Simulation summary

Q: What does HSE give for Ba15Cu32SnO32 (I-4m2)?
A: The volume of the unit cell (160 atoms) is 2653 Å³.

Task: estimate the r2SCAN+rVV10 result for trigonal HfNb2O9Pb3 (P-3m1).
Answer: conventional cell volume (Z = 1) 202.6 Å³ and volume per atom 13.51 Å³

Q: What does HSE give for W5MoAl2 (P-4m2)?
A: The volume of the unit cell is 121.6 Å³ and the number of formula units Z is 1.

Q: What does r²SCAN give for RbF (R3m)?
A: The unit cell volume (hexagonal axes) is 267.4 Å³ and the number of atoms in the cell is 12.